ordered InSb<sub>0.5</sub>P<sub>0.5</sub> [I-42d] | r2SCAN+rVV10 | mean atomic volume 30 Å^3/atom
Mg<sub>8</sub>Pt<sub>2</sub>Zn [Immm] | r²SCAN | unscreened Drude plasma energy 5.50 eV | minimum unscreened plasma energy over polarizations 4.71 eV | lowest plasmon energy ħω_pl 12.21 eV | plasmonic figure of merit −ε′/ε″ at 633 nm 0.67 | solar absorptance at zero transmittance 26 % | visible light transmission (VLT) through a 10 nm film 23 %
SrZn<sub>2</sub>AlGe [I4mm] | r²SCAN | dip position in the reflection spectrum 610 nm | R<sub>min</sub> at the reflectivity dip 46 %
Sr<sub>3</sub>Fe<sub>2</sub>(SeO<sub>3</sub>)<sub>6</sub> [R-3c] | r2SCAN+U | Sr RMS displacement per axis at 298 K 0.097 Å | Fe RMS displacement per axis at 298 K 0.085 Å | Se RMS displacement per axis at 298 K 0.092 Å | O RMS displacement per axis at 298 K 0.110 Å